DFT results

NaScCrCl₆ in C2/c, No. 15 was studied in r2SCAN+U+rVV10, where its net magnetic moment equals 0.44 μB/atom.